Calculated properties

Within DFT (r2SCAN), cubic NaTe₂O₆ (Fd3̄m) is found to have a cell volume V (72 atoms) of 1112 Å³.